DFT results

crystal; symmetry; theory; result
tetragonal VW7; P4/mmm; OFR2; unit cell volume (8 atoms) 123.4 Å³
Zn3PtS4; Pm-3m; r2SCAN; unit cell volume (Z = 1) 128.2 Å³
hexagonal ZrP; P63/mmc; SCAN; "unit cell volume 148.7 Å³; number of formula units Z 4"
trigonal Ga2Al2AsN3; P3m1; PBEsol; "unit cell volume 110.0 Å³; number of formula units Z 1"
Ag; -; SevenNet-0 (machine-learned potential); "unit cell volume (4 atoms) 72.37 Å³; volume per atom 18.09 Å³"
Cs2UI6; Fm-3m; PET-OMat-S (machine-learned potential); "unit cell volume 1832 Å³; number of formula units Z 4; volume per atom 50.89 Å³"
tetragonal MgHg2ZnTe4; I-42m; r2SCAN+rVV10; "unit cell volume 521.6 Å³; number of formula units Z 2"
orthorhombic NbIr; Pmma; r2SCAN; unit cell volume (Z = 2) 63.80 Å³
tetragonal Sc2PdIn8; P4/mmm; r2SCAN; "unit cell volume 246.2 Å³; number of atoms in the cell 11; volume per atom 22.38 Å³"
cubic InMo; Pm-3m; MACE-MPA-0 (machine-learned potential); "unit cell volume 37.32 Å³; number of atoms in the cell 2; volume per atom 18.66 Å³"
orthorhombic TbPrFe2Si4; Immm; PBE; unit cell volume (Z = 4) 554.9 Å³
tetragonal Cs2BrI; P4/mmm; PBE+D4; "unit cell volume 181.2 Å³; number of formula units Z 1; volume per atom 45.29 Å³"
TaGe; F-43m; PET-OMAD-S (machine-learned potential); unit cell volume (Z = 4) 192.5 Å³
SnZrO3; P4mm; PBEsol; "unit cell volume 71.23 Å³; number of formula units Z 1"
monoclinic NaFeCrO4; Pc; r2SCAN+U; "unit cell volume 168.6 Å³; number of atoms in the cell 14; volume per atom 12.04 Å³"
tetragonal ScAlN2; P4/mmm; vdW-DF-cx; "unit cell volume (4 atoms) 40.23 Å³; volume per atom 10.06 Å³"